Be2AlPSe2 (No. 186) was studied in MPB, on r²SCAN with the gap of HSE06, where its minimum waveguide pitch (two guides, λ = 450 nm) equals 469 nm.